DFT results

Q: What does r2SCAN give for BaAl2GeO6 (space group C2/c) (remark: has imaginary modes; without LO-TO splitting)?
A: The highest Γ-point phonon frequency is 921 cm-1.